Computed values

Calculations on Nb4Ni3PdTa4 (space group I4mm) with MACE-MPA-0 (machine-learned potential) yield a volume of the unit cell (Z = 2) of 385.5 Å³. With r²SCAN+rVV10, we obtain for C16H15NO5 (space group P2_1) a volume of the unit cell of 678.6 Å³ and a number of atoms in the cell of 74. With hybrid DFT (HSE06), we obtain for FeNb2V3 (space group R-3m) a cell volume (hexagonal axes, Z = 3) of 256.7 Å³. With DFT (LDA), we obtain for lithium metasilicate (Li2SiO3) (space group Cmc2_1) a unit cell volume of 224.4 Å³, a number of formula units Z of 4 and a volume per atom of 9.350 Å³. Calculations on Na2CdSe2 (space group I-42d) with r²SCAN+rVV10 yield a unit cell volume of 509.6 Å³, a number of atoms in the cell of 20 and a volume per atom of 25.48 Å³. With r²SCAN+rVV10, we obtain for KSc21Te32 (space group P2/m) a unit cell volume (54 atoms) of 1690 Å³. With DFT (PBEsol), we obtain for CuH4Pb (space group P4/mmm) a conventional cell volume (Z = 1) of 57.86 Å³. With DFT (r2SCAN), we obtain for GaPdSc (space group P6_3/mmc) a cell volume of 102.5 Å³ and a number of atoms in the cell of 6. With hybrid DFT (HSE06), we obtain for rock salt magnesium selenide (space group Fm-3m) a cell volume of 163.5 Å³, a number of atoms in the cell of 8 and a volume per atom of 20.44 Å³. Calculations on BiSeI (space group Pnma) with vdW-DF3-opt2 yield a volume of the conventional unit cell of 390.5 Å³ and a number of formula units Z of 4. Calculations on hafnium monosilicide (HfSi) (space group Cmmm) with PET-OMat-S (machine-learned potential) (remark: doubtful: it relaxed to a cell whose proportions differ from the given one's by over 8%) yield a cell volume (Z = 2) of 71.13 Å³ and a volume per atom of 17.78 Å³. Calculations on In3Ir2RhZr3 (space group P-62m) with DFT (PBEsol) yield a volume of the conventional unit cell (9 atoms) of 165.5 Å³ and a volume per atom of 18.38 Å³. Calculations on CoCr2FeO6 (space group R3) with DFT (PBEsol) yield a conventional cell volume (hexagonal axes) of 279.6 Å³, a number of atoms in the cell of 30 and a volume per atom of 9.321 Å³. Calculations on Ca3Cu2Si2 (space group C2/m) with DFT (r2SCAN) yield a unit cell volume (Z = 4) of 628.9 Å³ and a volume per atom of 22.46 Å³. Calculations on GeO8Si3 (space group Cmmm) with r²SCAN-L yield a volume of the unit cell (24 atoms) of 197.3 Å³. With DFT (r2SCAN), we obtain for LuMgNiIn4 (space group P4/mmm) a volume of the unit cell (7 atoms) of 149.4 Å³. Calculations on Al4As3GaN2 (space group R3m) with PET-OMAD-S (machine-learned potential) yield a unit cell volume (hexagonal axes) of 527.4 Å³, a number of formula units Z of 3 and a volume per atom of 17.58 Å³. With DFT (PBEsol), we obtain for SrAl2ZrO6 (space group P4/mmm) a unit-cell volume (Z = 1) of 99.64 Å³. Calculations on SSc2Te (space group P6_3/mmc) with LAK yield a unit cell volume of 174.4 Å³ and a number of formula units Z of 2. Calculations on I6KTa (space group C2/m) with PET-OMat-S+D3(BJ) (machine-learned potential) yield a unit cell volume of 655.4 Å³ and a number of atoms in the cell of 16. With MACE-MPA-0 (machine-learned potential), we obtain for NiPtRu6W4 (space group P1) a unit cell volume (Z = 1) of 175.6 Å³ and a volume per atom of 14.64 Å³. Calculations on 3R-MoS2 (space group R3m) with PET-MAD-S 1.6+D3(BJ) (machine-learned potential) yield a volume of the conventional unit cell (hexagonal axes, Z = 3) of 160.2 Å³ and a volume per atom of 17.80 Å³. Calculations on Al8MoNiTi2 (space group P3m1) with DFT (r2SCAN) yield a unit cell volume (12 atoms) of 179.1 Å³. With DFT (PBE), we obtain for Cs2NaGaAs2 (space group Ibam) a conventional cell volume of 793.0 Å³ and a number of atoms in the cell of 24. With r²SCAN+rVV10, we obtain for C15H15N3O5Zn (space group P-1) a unit-cell volume (78 atoms) of 716.8 Å³. With DFT (r2SCAN), we obtain for Na2NiO2 (space group Cmc2_1) a unit-cell volume of 232.6 Å³ and a number of formula units Z of 4. With DFT (r2SCAN), we obtain for Ca5IrCd4 (space group P-1) a unit cell volume (Z = 2) of 558.0 Å³ and a volume per atom of 27.90 Å³. With HISS, we obtain for CdGaZn2 (space group P4/mmm) a unit cell volume (4 atoms) of 71.89 Å³ and a volume per atom of 17.97 Å³. With DFT (PBEsol), we obtain for Ge6Pt7Zr4 (space group Im-3m) a unit cell volume (Z = 2) of 564.7 Å³ and a volume per atom of 16.61 Å³. Calculations on ScTi2Ir3 (space group C2/m) with DFT (PBEsol) yield a unit cell volume of 181.6 Å³ and a number of atoms in the cell of 12. Calculations on Al2InN5Sc2 (space group R3m) with DFT (r2SCAN) yield a unit cell volume (hexagonal axes) of 311.7 Å³ and a number of formula units Z of 3. Calculations on niobium arsenide (NbAs) (space group I4_1md) with LAK yield a cell volume of 146.4 Å³ and a number of atoms in the cell of 8.